Crystal & Symmetry & Method & Result & measured \\
\hline
MgMn$_{5}$Se$_{6}$ & C2/m & r2SCAN & energy above hull 39 meV/atom; cohesive energy 3.74 eV/atom; density 5.33 g/cm³ & - \\
Ba$_{2}$Mn(BO$_{3}$)$_{2}$ & R$\bar{3}$m & r²SCAN+U & energy above hull 0.0 meV/atom; density 5.22 g/cm³ & - \\
Ac2FeRhO6 & P21/c & r²SCAN+U & energy above hull 0.0 meV/atom; density 9.17 g/cm³; formation energy with spin-orbit coupling -2.656 eV/atom & - \\
SrAgAsO$_{4}$ & Imma & r2SCAN & energy above hull 90 meV/atom; cohesive energy 4.46 eV/atom; density 5.40 g/cm³ & - \\
Ca$_{2}$HgSn & Fm$\bar{3}$m & r2SCAN & energy above hull 0.0 meV/atom; cohesive energy 2.71 eV/atom; density 5.93 g/cm³; formation energy with spin-orbit coupling -0.749 eV/atom & - \\
C$_{12}$H$_{12}$N$_{2}$S$_{2}$ & P2$_{1}$ & r²SCAN+rVV10 & energy above hull 241 meV/atom; cohesive energy 4.82 eV/atom; density 1.44 g/cm³ & - \\
C$_{7}$H$_{12}$Cl$_{3}$NO$_{4}$ & P$\bar{1}$ & r²SCAN+rVV10 & energy above hull 210 meV/atom; cohesive energy 4.29 eV/atom; density 1.67 g/cm³ & - \\
Sr$_{2}$CrTaO$_{6}$ & I4/m & r²SCAN+U & energy above hull 0.0 meV/atom; density 6.83 g/cm³; formation energy with spin-orbit coupling -3.209 eV/atom & - \\
3R-tungsten disulphide & R3m & r²SCAN+rVV10 & energy above hull 0.0 meV/atom; cohesive energy 5.77 eV/atom; density 7.58 g/cm³; formation energy with spin-orbit coupling -0.891 eV/atom & density = 7.73 g/cm³ (3R); WS2 (P63/mmc): cohesive energy = 5.71 eV per atom (heats of formation), formation enthalpy = -0.89619 eV/atom (298 K) \\
Ca$_{2}$YBiO$_{6}$ & R3 & r2SCAN & energy above hull 0.0 meV/atom; cohesive energy 5.42 eV/atom; density 5.52 g/cm³; formation energy with spin-orbit coupling -2.615 eV/atom & - \\
B-type aluminum metaphosphate & P2$_{1}$/c & r2SCAN & energy above hull 0.0 meV/atom; cohesive energy 5.58 eV/atom; density 2.39 g/cm³ & AlP3O9 (tetragonal): density = 2.78 g/cm³ \\
FeAlO3 & Pnma & r²SCAN+U & energy above hull 74 meV/atom; density 4.89 g/cm³ & - \\
GaUCl$_{6}$ & C2/m & r²SCAN+rVV10 & energy above hull 160 meV/atom; cohesive energy 3.81 eV/atom; density 3.63 g/cm³; formation energy with spin-orbit coupling -1.715 eV/atom & - \\
C$_{12}$H$_{38}$CuN$_{16}$O$_{12}$ & P$\bar{1}$ & r²SCAN+rVV10 & energy above hull 314 meV/atom; cohesive energy 4.06 eV/atom; density 1.69 g/cm³ & - \\
HgLiPO4 & P-421m & r²SCAN+rVV10 & energy above hull 0.0 meV/atom; cohesive energy 4.45 eV/atom; density 5.95 g/cm³; formation energy with spin-orbit coupling -1.972 eV/atom & - \\
Li$_{4}$ScCrO$_{6}$ & C2 & r²SCAN+U & energy above hull 90 meV/atom; density 3.44 g/cm³ & - \\
C$_{14}$H$_{14}$O$_{4}$ & P2$_{1}$ & r²SCAN+rVV10 & energy above hull 233 meV/atom; cohesive energy 4.98 eV/atom; density 1.48 g/cm³ & - \\
Fr$_{2}$SnI$_{6}$ & Fm$\bar{3}$m & r²SCAN+rVV10 & energy above hull 0.0 meV/atom; density 5.52 g/cm³; formation energy with spin-orbit coupling -1.056 eV/atom & - \\
RbSrInTe$_{3}$ & Cmcm & r²SCAN+rVV10 & energy above hull 47 meV/atom; cohesive energy 3.39 eV/atom; density 4.75 g/cm³; formation energy with spin-orbit coupling -1.225 eV/atom & - \\
CuSnIrS$_{4}$ & Imma & r2SCAN & energy above hull 0.0 meV/atom; cohesive energy 4.28 eV/atom; density 6.34 g/cm³; formation energy with spin-orbit coupling -0.550 eV/atom & - \\
RbAgCeBr$_{6}$ & P$\bar{3}$1c & r²SCAN+rVV10 & energy above hull 44 meV/atom; cohesive energy 3.42 eV/atom; density 4.03 g/cm³ & - \\
SrLaCuO4 & I4mm & r2SCAN & energy above hull 0.0 meV/atom; cohesive energy 5.50 eV/atom; density 6.41 g/cm³ & - \\
NaMo$_{3}$O$_{4}$(PO$_{4}$)$_{3}$ & P$\bar{1}$ & r²SCAN+U & energy above hull 3 meV/atom; density 3.64 g/cm³ & - \\
AcUHfS$_{6}$ & P$\bar{3}$1c & r²SCAN+rVV10 & energy above hull 85 meV/atom; cohesive energy 5.76 eV/atom; density 5.73 g/cm³; formation energy with spin-orbit coupling -1.881 eV/atom & - \\